Computed values

r2SCAN run on TiZrBa₂N₄ (P4mm), at a temperature of 600 K finished: wavenumber below which modes carry 50% of the heat in a polycrystal with 100 nm grains = 82 cm⁻¹, wavenumber below which modes carry 90% of the heat in a polycrystal with 100 nm grains = 459 cm⁻¹
r2SCAN+U run on IrNi₂ZnO₆ (R3), at a temperature of 600 K finished: wavenumber below which modes carry 50% of the heat in a polycrystal with 100 nm grains = 71 cm⁻¹, wavenumber below which modes carry 90% of the heat in a polycrystal with 100 nm grains = 160 cm⁻¹
r2SCAN run on CrSbSe (P2₁3), at a temperature of 600 K finished: wavenumber below which modes carry 50% of the heat in a polycrystal with 100 nm grains = 62 cm⁻¹, wavenumber below which modes carry 90% of the heat in a polycrystal with 100 nm grains = 95 cm⁻¹
r2SCAN run on Na4Al3Si3O12I (P-43n), at 600 K finished: wavenumber below which modes carry 50% of the heat in a polycrystal with 100 nm grains = 78 cm⁻¹, wavenumber below which modes carry 90% of the heat in a polycrystal with 100 nm grains = 502 cm⁻¹
r2SCAN+rVV10 run on CrInSe₃ (Pnma), at a temperature of 300 K finished: wavenumber below which modes carry 50% of the heat in a polycrystal with 100 nm grains = 51 cm⁻¹, wavenumber below which modes carry 90% of the heat in a polycrystal with 100 nm grains = 91 cm⁻¹
r2SCAN run on SrLiBO₃ (P2₁/c), at a temperature of 300 K finished: wavenumber below which modes carry 50% of the heat in a polycrystal with 100 nm grains = 67 cm⁻¹, wavenumber below which modes carry 90% of the heat in a polycrystal with 100 nm grains = 139 cm⁻¹
r2SCAN run on MoZnN₂ (P6₃/mmc), at a temperature of 600 K finished: wavenumber below which modes carry 50% of the heat in a polycrystal with 100 nm grains = 191 cm⁻¹, wavenumber below which modes carry 90% of the heat in a polycrystal with 100 nm grains = 321 cm⁻¹
r2SCAN run on Sc2(TeO3)3 (P63/m), at 300 K finished: wavenumber below which modes carry 50% of the heat in a polycrystal with 100 nm grains = 36 cm⁻¹, wavenumber below which modes carry 90% of the heat in a polycrystal with 100 nm grains = 164 cm⁻¹
r2SCAN+rVV10 run on Al₂SbP (I4̄2d), at a temperature of 600 K finished: wavenumber below which modes carry 50% of the heat in a polycrystal with 100 nm grains = 67 cm⁻¹, wavenumber below which modes carry 90% of the heat in a polycrystal with 100 nm grains = 174 cm⁻¹
r2SCAN+U run on InCoLa₂O₆ (P2₁/c), at a temperature of 600 K finished: wavenumber below which modes carry 50% of the heat in a polycrystal with 100 nm grains = 65 cm⁻¹, wavenumber below which modes carry 90% of the heat in a polycrystal with 100 nm grains = 258 cm⁻¹
r2SCAN+rVV10 run on Y₂BaS₄ (Cmcm), at a temperature of 600 K finished: wavenumber below which modes carry 50% of the heat in a polycrystal with 100 nm grains = 59 cm⁻¹, wavenumber below which modes carry 90% of the heat in a polycrystal with 100 nm grains = 167 cm⁻¹
r2SCAN+U run on NbCoBa₄O₈ (Cmmm), at a temperature of 300 K finished: wavenumber below which modes carry 50% of the heat in a polycrystal with 100 nm grains = 61 cm⁻¹, wavenumber below which modes carry 90% of the heat in a polycrystal with 100 nm grains = 243 cm⁻¹